When BaSrH2Br4 (space group P1) (P1 order with 58% unlike pairs) is calculated with rMS-RPBEl (remark: doubtful: it includes the strain energy of another functional's geometry), the total-energy difference E − E(ordered Pm) is 3.944 meV atom⁻¹.